Computed values

Q: What does PET-MAD-S 1.6 (machine-learned potential) give for Hf3ZrCN3 [Pmm2]?
A: The unit cell volume (8 atoms) is 96.00 Å³ and the volume per atom is 12.00 Å³.

Task: estimate the r²SCAN result for RhSrSi6 [No. 123].
Answer: unit-cell volume 137.8 Å³ and number of formula units Z 1

Task: estimate the r²SCAN result for CoRuTa6 [No. 200].
Answer: conventional cell volume (Z = 1) 132.3 Å³

Q: What does DFT-LDA give for Al2PAs [No. 115]?
A: The unit cell volume is 85.56 Å³, the number of formula units Z is 1 and the volume per atom is 21.39 Å³.

Q: What does PET-MAD-S 1.6 (machine-learned potential) give for Mg2Pb3GeSn2Te8 [C2/m]?
A: The cell volume V is 1005 Å³, the number of atoms in the cell is 32 and the volume per atom is 31.42 Å³.

Task: estimate the SevenNet-l3i5 (machine-learned potential) result for IrCo2 [C2/m].
Answer: unit cell volume (12 atoms) 148.6 Å³

Task: estimate the r2SCAN+rVV10 result for C10H18P2Pb [No. 15].
Answer: volume of the unit cell (Z = 4) 1203 Å³

Task: estimate the LAK result for FeSc2Mg3 [No. 123].
Answer: unit-cell volume (Z = 1) 123.7 Å³ and volume per atom 20.62 Å³

Q: What does r2SCAN+rVV10 give for SnBa2 [No. 136]?
A: The unit-cell volume is 343.4 Å³, the number of atoms in the cell is 6 and the volume per atom is 57.24 Å³.

Task: estimate the GGA-PBEsol result for Pb5Se2Te3 [No. 12].
Answer: cell volume V 628.7 Å³ and number of atoms in the cell 20

Task: estimate the HSE06+D3 result for GaZr2 [No. 140].
Answer: volume of the conventional unit cell 231.6 Å³ and number of atoms in the cell 12

Task: estimate the GGA-PBE result for PtSi [Fm-3m].
Answer: cell volume V (8 atoms) 129.0 Å³